Calculations on LiNiMnO₄ [No. 74] with r²SCAN+U yield a formation enthalpy of -1.7 eV atom⁻¹.
With PBEsol, we obtain for Bi₅As₄Se [No. 71] a formation enthalpy of 0.0 eV atom⁻¹.
With r²SCAN+SOC, we obtain for HgTlInSnI₄ [No. 8] a formation enthalpy of -0.6 eV atom⁻¹.
With r2SCAN, we obtain for Na₄ScNp₃N₈ [No. 12] a formation enthalpy of -1.1 eV atom⁻¹.